Computed values

formula; space group; case; method; remark; result
Y2In2Al; C2/m; -; r²SCAN; -; "interband contribution to ε2 at 3 eV 15; interband contribution to ε2 at 5 eV 8.5"
PdAu2O4; P4/ncc; at a temperature of 300 K; r²SCAN; "metallic, and in good metals electrons carry most of the heat; the lattice part leaves out scattering by electrons, so may be too high"; "phononic part of the thermal conductivity for heat flow along the crystallographic a axis 12 W m⁻¹ K⁻¹; κL along b 12 W m⁻¹ K⁻¹; κL along c 23 W m⁻¹ K⁻¹"
monoclinic HfO2; P21/c; W–H complex (W_{Hf}–H_{i}); HSE; "some electrons of W_Hf–H_i(-2) may be the host's own; some electrons of W_Hf–H_i(-3) may be the host's own"; "trap level Et − Ev (3-/2-) 5.19 eV; trap depth Ec − Et (3-/2-) 0.49 eV"
T2-Mo5SiB2; -; (110) slab, a half-occupied layer of Mo termination above B; r²SCAN; -; work function Φ 4.28 eV
CuGeF6; P21/c; -; r²SCAN; -; "Pugh ratio (K/G) 1.62; compressional wave velocity 4.46 km s⁻¹; sound velocity vT (shear mode) 2.59 km s⁻¹; average speed of sound 2.88 km s⁻¹; TD 381 K; lower limit of lattice thermal conductivity 1.1 W m⁻¹ K⁻¹"
Sr2MnPt3Si4; P-4m2; -; r²SCAN; -; calculated band gap in the presence of spin-orbit coupling 0.00 eV
LiCaScF6; P3; -; PET-MAD-S 1.6 (machine-learned potential); without LO-TO splitting; highest-frequency Γ mode without LO–TO splitting 466 cm⁻¹
SrRhGe3; I4mm; (101) slab, a half-occupied layer of Sr termination above Ge and Rh; r²SCAN; -; work function Φ 2.87 eV
BaGa4Se7; Pmn21; -; r2SCAN+rVV10; -; energy separation ΔE to the next valence band 0.00 eV
Pr2Re3Si5; P4/mnc; -; r²SCAN; -; "Pr 5d orbital occupancy per atom 2.4; Pr 5d-band center vs. EF (occupied states) -2.79 eV; Re 5d orbital occupancy per atom 6.2; Re 5d-band center vs. EF (occupied states) -2.59 eV; Si 3p orbital occupancy per atom 2.7; Si 3p-band center vs. EF (occupied states) -3.79 eV"
FeGa3; P42/mnm; Li incorporated on the Fe sublattice, 1-in-8 replacement; GGA-PBEsol; doubtful; ΔE_sub 1.62 eV
non-crystalline 19Ga2O3–33.3SiO2–23.8WO3–23.8ZnO (mol%); -; -; r2SCAN+rVV10; a learned potential made the glass; "electronic dielectric constant 3.12; static relative permittivity 9.31"
Mn2FeO3; I-4m2; temperature: 300; PET-OMat, anharmonic (SCPH), on a structure that the potential relaxed and DFT didn't; -; "static frequency of the softest supercell mode at 300 K from SCPH with an MLIP 38 cm⁻¹; static ω of the softest cell-doubling phonon (T = 300 K, SCPH, ML potential) 53 cm⁻¹; lowest static optical phonon frequency at Γ, if that mode is polar (SCPH, ML potential, 300 K) 89 cm⁻¹; σ^A (300 K, SCPH, MLIP, incl. zero-point motion) 0.39; MLIP-based SCPH lattice vibrational free energy at 300 K 9.9 meV per atom; lowest temperature of dynamical stability from SCPH with an MLIP 0.0 K"
SrZnCo(PO4)2; P-1; -; r2SCAN+U; -; "Pugh ratio (K/G) 2.08; compressional wave velocity 5.83 km s⁻¹; sound velocity vT (shear mode) 3.15 km s⁻¹; average speed of sound 3.52 km s⁻¹; TD 459 K; lower limit of lattice thermal conductivity 1.3 W m⁻¹ K⁻¹"
orthorhombic In2Mo3O12; -; -; r2SCAN shifted to the HSE06 gap; -; "absorption threshold for vertical transitions at α = 1 μm⁻¹ 5.58 eV; calculated optical absorption onset relative to Eg 0.08 eV; absorption threshold for vertical transitions at α = 10 μm⁻¹ 5.72 eV; direct contribution to the absorption coefficient at 589 nm 0.00 per μm; photovoltaic efficiency limit of a 0.5 μm film from direct optical transitions 0.0 %"
YInSe3; R3m; -; r2SCAN with spin–orbit coupling; -; "SO split-off energy 0.37 eV; valence-band spin splitting 0.00 meV; CB spin splitting 10 meV; spin-splitting parameter α of the conduction band 0.39 eV Å"
U3Fe2C5; I4/mmm; -; r²SCAN; -; "resistivity × MFP, worst axis 44.0 ×10⁻¹⁶ Ω m²; degree of spin polarization of the current 41 %"
Hf2ZrPd; P4/mmm; -; r²SCAN; -; resistivity × MFP, worst axis 13.3 ×10⁻¹⁶ Ω m²
cubic ScPtSb(110) on top of hexagonal BN(0001); -; -; r2SCAN+rVV10 with HSE06 band edges; -; "valence band offset (film relative to the substrate) 3.18 eV; conduction band offset (film relative to the substrate) -1.56 eV"
GaAl3N4; Cm; N on the Al site, 2a (0.5, 0, 0.5), allowed μi giving the lowest defect ΔHf; r2SCAN with HSE06 band edges; further charges may be stable; defect formation energy at the valence band maximum (q = -4) 24.57 eV
V2RuRh9; P4/mmm; -; r²SCAN; -; magnetic moment 0.00 μ_B/atom
CsHO; Cmc21; -; DD-r2SCANH; -; calculated band-gap energy 7.47 eV
La2O3; -; Cl migration by the interstitial mechanism, hexagonal, charge -1; HSE; "In r2SCAN a form with the displaced host atom further from the guest, or the host further rearranged, lies up to 0.4 eV below the lowest compact form; this method missed its lab check"; Em in the (0 0 1) plane 0.84 eV
Sb4SeSTe4; Pm; -; PET-OMAD-S+D3(BJ) (machine-learned potential); -; ΔEf -0.16 eV atom⁻¹
Zn2O(CO3); Cmcm; -; r2SCAN+rVV10; -; calculated band-gap energy 3.44 eV
half-Heusler LuPtSb; -; at a temperature of 600 K; r²SCAN; -; "cubic-to-harmonic force ratio in percent at classical thermal displacements 22; % of heat-carrying phonon scattering from 4ph processes 13; Wigner coherence term as a percentage of total κL 2"
Au4In2Si; P21/m; -; r²SCAN; -; "Au 5d orbital occupancy per atom 9.6; Au 5d-band center vs. EF (occupied states) -4.85 eV; In 5s orbital occupancy per atom 1.5; In 5s-band center vs. EF (occupied states) -4.96 eV; In 5p orbital occupancy per atom 1.9; In 5p-band center vs. EF (occupied states) -3.82 eV"
CuMg2TeO6; P1; -; r2SCAN and HSE06; -; total (electronic + ionic) dielectric constant 10.3
K3LaSi2O7; P63/mmc; -; r²SCAN; -; energy separation ΔE to the next valence band 0.00 eV
Ga6AlP5As2; R3m; -; GGA-PBEsol; -; "frequency of the lowest Γ-point optical mode (negative values denote imaginary frequencies) 41.03 cm⁻¹; average lattice thermal conductivity at 300 K 35.49 W m⁻¹ K⁻¹; in-plane (⊥ c) lattice thermal conductivity at 300 K 40.27 W m⁻¹ K⁻¹; κL,c(300 K) 25.95 W m⁻¹ K⁻¹; average κL at 300 K (isotopically pure) 36.63 W m⁻¹ K⁻¹"
TiTe; P-6m2; -; MACE-MPA-0 (machine-learned potential); -; ΔEf -0.60 eV atom⁻¹
C6H11BrO2; P21/c; -; r2SCAN+rVV10; -; "energy above hull (E_hull) 99 meV per atom; cohesive energy (E_coh) 4.33 eV atom⁻¹; crystallographic density Dx 1.78 g/cm3"